Calculated properties

Q: What does the study of a defect in HSE06 (with r2SCAN's lattice and size correction) give for Ge_Lu in TaLu3O7 (C2221)?
A: The HSE06 defect acceptor level above the VBM is 3.20 eV, the HSE06 depth of the defect's deepest level from the nearer band edge is 1.92 eV and the EC − ED for Ge (HSE06) is 1.92 eV.